DFT results

compound  symmetry  case  method  remark  result
CeSc₂In₃  P4/mmm  -  DFT (PBEsol)  -  lowest zone-center optical phonon frequency (negative if imaginary) 66.23 cm-1
KSrVCl₆  P3̄1c  -  r2SCAN+U+rVV10  -  heat of formation -2.08 eV atom⁻¹
CsLiPuS₃  P2₁/m  -  r2SCAN+rVV10  -  electron m* (∥ b) 7.8 mₑ; conduction-band effective mass at 3° from [101] 16 mₑ
SrHfS₃  P2₁/m  -  r2SCAN meta-GGA  -  energy above the convex hull 65 meV per atom; cohesive energy of the solid 5.44 eV atom⁻¹; density ρ 5.02 g/cm^3; DFT+SOC formation energy -2.030 eV atom⁻¹
Ca2Cu2Ag  P4/mbm  -  r2SCAN meta-GGA  -  principal component of the electric field gradient at the calcium site 1.66 ×10²¹ V/m²; ηQ(Ca) 0.37; Ca NQCC (absolute value) 1.64 MHz; highest-frequency Ca NQR line 0.347 MHz; principal component of the electric field gradient at the copper site 4.11 ×10²¹ V/m²; ηQ(Cu) 0.00
In₂SnSe  I4̄2d  (110) facet, t_film = 9.0 Å  TASK  -  surface electron affinity 3.29 eV
Sr₃CuGa₃  C2/m  -  r2SCAN meta-GGA  -  bare plasma frequency ωpl 3.01 eV; vF,rms 3.74 ×10⁵ m/s; ρ0λ product 23.3 ×10⁻¹⁶ Ω m²; minimum plasma frequency 1.61 eV; highest plasma frequency ωp in any direction 4.26 eV; product of resistivity and electron mean free path along the most favourable axis 11.9 ×10⁻¹⁶ Ω m²
α-Mg2V2O7  P21/c  Si on V's site, site 4e at 0.19 0.02 0.81  r2SCAN with HSE06 band edges  further charges may be stable  (−/0) level relative to the valence band maximum 1.86 eV; (−/0) level's depth below the conduction band minimum 2.93 eV